ScGeNO2 (Imma)
functional: HSE06
computed minimum direct energy gap: 2.507 eV
directionally averaged hole effective mass (harmonic mean): 0.714 m0

SrOs2F11 (I4/mcm)
functional: r2SCAN
abs(m_spin) on Os (SOC): 1.10 μB
total spin moment (SOC included): 4.79 μB per formula unit

Ti6VMn6Fe2Ga2Si (C2/m)
functional: r2SCAN
total density of states (TDOS) at EF: 0.70 per eV per atom

BaAuZn2Al (Imm2)
functional: r2SCAN
volume: 22.5 Å³/atom

WAl2 (P6422)
functional: r2SCAN
Bader partial charge averaged over W sites: -2.77 e
Bader partial charge averaged over Al sites: 1.38 e

Tl2Cu2SiTe4 (Ibam)
functional: r2SCAN+rVV10
ρ: 7.24 g/cm^3
energy relative to competing phases: 43 meV atom⁻¹
energy of cohesion: 3.24 eV per atom
total density of states (TDOS) at EF: 0.08 per eV per atom

CaZnSi (P63/mmc)
functional: r2SCAN
DOS at EF: 0.26 per eV per atom

HfZr12Al3 (P4/mmm)
functional: r2SCAN
volume: 21.6 Å³/atom